DFT results

1. Ga4Ti2Er in I4/mmm: r2SCAN meta-GGA (remark: metallic, and in good metals electrons carry most of the heat) bulk modulus divided by modulus of rigidity 1.62, longitudinal sound velocity 5.08 km/s, transverse acoustic velocity 2.96 km/s, v_m 3.28 km/s, Debye temperature 376 K, amorphous limit of the lattice thermal conductivity 0.91 W/mK
2. TiAl2MgO6 in R3: r2SCAN meta-GGA bulk modulus divided by modulus of rigidity 1.84, longitudinal sound velocity 9.70 km/s, transverse acoustic velocity 5.44 km/s, v_m 6.06 km/s, Debye temperature 859 K, amorphous limit of the lattice thermal conductivity 2.6 W/mK